r2SCAN+rVV10 predicts that amorphous Si57Sr35Al8 oxynitride with 36% N (remark: a learned potential made the glass; this method failed its lab check; its conductivities tend to be low) has an Allen–Feldman thermal conductivity κ<sub>AF</sub> at 300 K of 0.682 W/m·K and a 300 K thermal diffusivity of 0.352 mm²/s.
r2SCAN meta-GGA gives SrScPt<sub>2</sub> (space group P4/mmm) a mean Sr Bader volume of 17.7 Å3, a mean Sc Bader volume of 10.1 Å3 and a mean Pt Bader volume of 27.9 Å3.
r2SCAN meta-GGA gives Fe<sub>5</sub>Ga<sub>2</sub>Si (space group I4/mmm) a number of 3p electrons per silicon atom in filled states of 3.2 and a silicon 3p band centre (filled states only, Fermi level at zero) of -4.64 eV.
r2SCAN meta-GGA predicts that a neutral Mn monovacancy (V<sub>Mn</sub>) in Mn<sub>7</sub>Ni<sub>8</sub>Al<sub>5</sub> (space group R3m) (Mn-rich growth conditions) has a defect formation enthalpy ΔH<sub>f</sub> of 0.15 eV.
HSE06 hybrid DFT predicts that the (100) surface of In2Al3Sb5 (space group I-4m2) (6.7 Å film) has a surface EA of 4.60 eV.
r2SCAN meta-GGA predicts that Rh3Ir2Pd (space group P4/mmm) has a bulk modulus K of 286 GPa.
rev-vdW-DF2 predicts that a Si substitutional on Ge (Si<sub>Ge</sub>) (next to 5 Ge, 2 Mo and 3 W) in WMo<sub>4</sub>Ge<sub>10</sub> (space group Fmmm) (substituted fraction x = 1/30) has a mean density of states in a window of roughly ±0.4 eV centred on E<sub>F</sub> of 0.252 states/eV per atom.
r2SCAN meta-GGA gives the (001) Ca<sub>2</sub>CuFeO<sub>3</sub>Se surface (space group P4/nmm) (top layer a half layer of Cu, then Se, from the bulk band edges) a surface EA of 4.36 eV.
r2SCAN meta-GGA predicts that BaPtS<sub>3</sub> (space group P6<sub>3</sub>/mmc) has an electron mass m* in the basal (ab) plane of 0.51 mₑ and an electron m* (∥ c) of 0.38 mₑ.
r2SCAN meta-GGA gives V<sub>4</sub>Cr<sub>3</sub>Rh (space group P4/mmm) (remark: metallic, and in good metals electrons carry most of the heat) a Pugh's ratio B/G of 1.59, a longitudinal speed of sound of 6.07 km s⁻¹, a v<sub>t</sub> of 3.55 km s⁻¹, a v<sub>m</sub> of 3.93 km s⁻¹, a Θ<sub>D</sub> of 499 K and a minimum lattice thermal conductivity κ<sub>min</sub> of 1.3 W/m·K.
HSE06 hybrid DFT predicts that Ta<sub>3</sub>TiW<sub>4</sub> (space group P4/mmm) has a lowest zone-center optical phonon frequency (negative if imaginary) of 46.35 1/cm.
r2SCAN+rVV10 gives MgZn<sub>4</sub>Se<sub>3</sub>Te<sub>2</sub> (space group R3m) (+2% (0001) biaxial strain) a mean atomic volume of 26.2 Å^3/atom.
r2SCAN meta-GGA gives Au substituting for Mo in β-MoB (space group Cmcm) (12.5% Au) a mean density of states in a window of roughly ±0.4 eV centred on E<sub>F</sub> of 0.408 states/eV per atom.
r2SCAN+rVV10 gives K<sub>2</sub>CeUS<sub>4</sub> (space group P2/m) a g(E<sub>F</sub>) of 0.027 per eV per atom.
r2SCAN meta-GGA gives Cd<sub>3</sub>ZnS<sub>4</sub> (space group I-42m) a lowest zone-center optical phonon frequency (negative if imaginary) of 59.04 1/cm.
r2SCAN meta-GGA gives the (110) surface of SrB4S7 (space group Pmn21) (ending in S over Sr) a position of filled surface states above the valence band edge of 0.44 eV, a surface LUMO depth below the bulk conduction band minimum of 0.63 eV and a half the trace of the surface stress tensor (tensile positive) of 0.0 N/m.